Computed values

We ran HISS on the (010) surface of Rb2CuTaSe4 (space group Fddd) (6.9 Å film) and found that its conduction band minimum below the vacuum level is 2.13 eV. We ran DFT-HSE06 on the (101) face of O4 Sb1 V1 (space group I4_1md) (terminated by a half-occupied layer of O over SbO2, from the bulk band edges) and found that its conduction band minimum below the vacuum level is 4.30 eV.